Calculated properties

DFT-PBEsol predicts that Rb2KTeH [No. 123] (uniaxial strain ∥ [100]: +1%) has a minimum optical phonon frequency ω_min at the Γ point (imaginary modes negative) of 39.46 cm-1, an average high-frequency dielectric constant of 4.012 and a directionally averaged long-wavelength refractive index of 2.003. r²SCAN+rVV10 predicts that NaYZnCl6 [No. 163] has a Na-site Vzz of -0.042 ×10²¹ V/m², a quadrupole asymmetry parameter for sodium of 0.00, a Na quadrupolar coupling constant CQ (absolute value) of 0.105 MHz, a highest-frequency Na NQR line of 0.052 MHz, an Y-site Vzz of 2.19 ×10²¹ V/m² and a quadrupole asymmetry parameter for yttrium of 0.00. DFT (r2SCAN) predicts that the Mössbauer hyperfine parameters of 193Ir in NiIr2 [No. 8] has an average Mössbauer isomer shift (IS) referenced to iridium metal of 0.41 mm/s. r²SCAN+rVV10 predicts that Zn2InF8 [No. 2] has a ΔE_hull of 111 meV atom⁻¹, an E_coh of 3.55 eV/atom and a ρ_calc of 4.76 g/cm3. DFT-PBEsol predicts that Gd4MnFe3Si4 [I-42m] has a formation enthalpy of -0.66 eV/atom. r²SCAN shifted to the HSE06 gap gives CsNaPuF6 [No. 163] a refractive index perpendicular to the c axis at 589 nm of 1.42 and a refractive index n in the crystallographic c direction at λ = 589 nm of 1.40. DFT (r2SCAN) predicts that Y6Ni20P13 [P-6] has an avg. Bader charge (Y) of 1.73 e, an avg. Bader charge (Ni) of 0.00 e and an avg. Bader charge (P) of -0.79 e. DFT (r2SCAN) gives PbZn3S3Te [No. 160] a formation enthalpy of -0.69 eV/atom. DFT (r2SCAN) gives Sc5Bi [No. 65] an imaginary dielectric function ε2 (interband only) at 3 eV of 13 and an imaginary dielectric function ε2 (interband only) at 5 eV of 7.1. DFT (r2SCAN) gives a neutral interstitial nitrogen atom (N_i) in ZrNb2Fe9 [No. 166] (36-atom supercell, elemental reference states) (remark: doubtful: it includes the strain energy of another functional's geometry) a formation enthalpy of 0.71 eV. r²SCAN+U predicts that Tl2GaPuBr6 [No. 14] has a magnetic moment of 0.50 μ_B/atom. hybrid DFT (HSE06) gives Ge on Si's site next to Ti on Si's site in β-Si3N4 [P63/m] (remark: Ge_Si–Ti_Si(-3) has rearranged away from the named sites; some electrons of Ge_Si–Ti_Si(-3) may be the host's own) a total magnetization for charge state q = -3 of 1 Bohr magnetons.